Calculated properties

We ran r²SCANh on Ge6IrNbO24Zn8 in P-1 and found that its ΔHf is -1.70 eV atom⁻¹. We ran PBEsol on EuHg in Pm-3m (starting from the CsCl-type structure) and found that its ΔHf is -0.64 eV atom⁻¹.